[r2SCAN, against HSE06's band edges] tetragonal yttrium oxide fluoride (P4/nmm), Ba_Y: defect's acceptor level, above the valence-band top = 1.40 eV, defect's deepest level, from the nearer band edge = 1.40 eV, peak of the defect's emission = 3.63 eV, defect's classical barrier to capture = 2.05 eV
[r2SCAN+U] ScMoO2 (C2/c): energy of formation = -2.59 eV/atom
[r2SCAN+rVV10] Sr2RhCu (R3m): shear modulus = 12 GPa, Young's modulus = 32 GPa
[GGA-PBEsol] NiPdCs₂H₆ (P-3m1): shear modulus (Hill average) = 12.08 GPa, Young's modulus (Hill average) = 31.39 GPa, elastic constant C11 = 34.22 GPa, elastic constant C12 = 15.34 GPa, elastic constant C13 = 5.15 GPa, elastic constant C33 = 147.7 GPa